Simulation summary

Q: What does r²SCAN give for Sr3Rh4Sn4 (#217)?
A: The volume is 24.2 Å³ per atom.